Pb2ZrTiO6 in Cm, (010) surface, ending in half a plane of O over Pb2ZrTiO2, from the bulk band edges by HSE06 hybrid DFT => valence band maximum below the vacuum level 6.75 eV
RbLi2InCl6 (11-20) in R-3, 9.6 Å slab by r2SCAN meta-GGA => valence band maximum below the vacuum level 7.62 eV
zinc-blende BeS in F-43m, (110) surface by r2SCAN meta-GGA => valence band maximum below the vacuum level 6.74 eV
K2CdSnS4 in I-42m, (001) surface, 16.8 Å film by HSE06 hybrid DFT => valence band maximum below the vacuum level 6.30 eV
cubic La2O3 in Ia-3, (111) surface, ending in 3 O over 3 O and 3 O, from the bulk band edges by HSE06 hybrid DFT => valence band maximum below the vacuum level 5.93 eV
Sc6MoO12 in R-3, (0001) surface, ending in 3 O over 3 O and 3 Sc, from the bulk band edges by r2SCAN meta-GGA => valence band maximum below the vacuum level 7.00 eV
TlCuSe in P4/nmm, sheet, 2 layers thick by HSE12s => valence band maximum below the vacuum level 3.34 eV
GdY15O24 (001) in C2, YO3 termination above GdY, from the bulk band edges by HSE06 hybrid DFT => valence band maximum below the vacuum level 5.72 eV
Ra2GeO4 in I4/mmm, (100) surface, 10.1 Å film by HISS => valence band maximum below the vacuum level 4.54 eV
ScSeS in P-1, (100) surface, 14.9 Å film by r2SCAN meta-GGA => valence band maximum below the vacuum level 4.82 eV
SrCa3Ti4O12 in Pm, (010) surface by r2SCAN meta-GGA => valence band maximum below the vacuum level 4.60 eV
MnInF3 in P-1, (001) surface, ending in In over F, from the bulk band edges by HSE06 hybrid DFT => valence band maximum below the vacuum level 4.65 eV
Mg6HfS8 (100) in Fm-3m, Mg2HfS4 termination above Mg4S4, from the bulk band edges by HSE06 hybrid DFT => valence band maximum below the vacuum level 6.17 eV
tetragonal double perovskite Sr2GaSbO6 (101), half a plane of Ga termination above O, from the bulk band edges by HSE06 hybrid DFT => valence band maximum below the vacuum level 5.85 eV
AgHS in Ama2, (110) surface, 4.3 Å film by HSE12s => valence band maximum below the vacuum level 6.06 eV
InAlVF6 (11-20) in P312, F termination above F and F, from the bulk band edges by r²SCAN+U => valence band maximum below the vacuum level 4.67 eV
Ba3SrZn2W2O12 (11-20) in R3m by r2SCAN meta-GGA => valence band maximum below the vacuum level 5.80 eV
InAlSe2 (001) in C2/c, 22.1 Å slab by r2SCAN meta-GGA => valence band maximum below the vacuum level 4.86 eV
LaZnAsO (10-11) in R-3m, Zn termination above As and O, from the bulk band edges by HSE06 hybrid DFT => valence band maximum below the vacuum level 4.06 eV
Ta2W2O11 in R-3m, sheet, 2 layers thick by HISS => valence band maximum below the vacuum level 10.82 eV
Mg2HgCdSe4 (101) in I-42m, half a plane of Se termination above Hg, from the bulk band edges by r²SCAN+rVV10 => valence band maximum below the vacuum level 6.61 eV
LiCaCoH6, (110) film, approximately 9 Å thick by DFT (PBEsol) => valence band maximum below the vacuum level 4.79 eV
CdGa6GeAs8 (110) in F-43m by r2SCAN meta-GGA => valence band maximum below the vacuum level 4.78 eV
BaZrTe3 (101) in Pnma by r2SCAN meta-GGA => valence band maximum below the vacuum level 4.80 eV
Sr2VN3 in C2/c, (001) surface, ending in N over Sr, from the bulk band edges by HSE06 hybrid DFT => valence band maximum below the vacuum level 4.47 eV
Te2Se (001) in P21212 by r2SCAN meta-GGA => valence band maximum below the vacuum level 5.36 eV
ZrMoO5 (100) in C2/c by r2SCAN meta-GGA => valence band maximum below the vacuum level 7.55 eV
Mg2OS in Pmmn, (101) surface, ending in S over MgO, from the bulk band edges by r2SCAN meta-GGA => valence band maximum below the vacuum level 6.26 eV
Rb2LiGaF6 (01-12) in R-3m, Rb termination above F, from the bulk band edges by r2SCAN meta-GGA => valence band maximum below the vacuum level 7.44 eV
C3H8Cl5N2NaO2Os in P-1, (001) surface, ending in H over C, H, half a plane of C, half a plane of H, half a plane of C, N, N and H, from the bulk band edges by HSE06 hybrid DFT => valence band maximum below the vacuum level 4.94 eV
CH3CoNa3O7P2 (110) in P21/m, HO (out of NaHO2) termination above Co, from the bulk band edges by HSE06 hybrid DFT => valence band maximum below the vacuum level 4.95 eV
SrMg2Bi2 (10-11) in P-3m1 by r2SCAN meta-GGA => valence band maximum below the vacuum level 3.90 eV